DFT results

r2SCAN gives L12 La3In (remark: the magnetic order is undecided) a total spin moment per formula unit of 0.93 μB.

r2SCAN predicts that caesium perrhenate in I4_1/a has a total magnetic moment per formula unit of 0.00 μB.

PBE predicts that Cr3Os5B2 in P4/mbm (remark: another spin order may be lower) has a magnetic moment of 4.05 μB/formula unit.

r2SCAN gives ZrTaCAs in P-3m1 a net moment of 0.00 μB/formula unit.

PBE gives Mn5S4Se in R3m (remark: another spin order may be lower) a net magnetic moment of 24.93 μB/formula unit.

HSE12s gives Rh2CoNi5Ag4 in P1 (remark: another spin order may be lower) a magnetic moment of 8.75 μB/formula unit.

PBEsol predicts that MgMnTi4O8 (magnesium manganese titanium oxide) in F-43m (remark: another spin order may be lower) has a total spin moment of 3.40 μB/formula unit.

r2SCAN+rVV10 predicts that yttrium monochloride in R-3m (remark: the magnetic order is undecided) has a total magnetic moment per formula unit of 0.9 μB.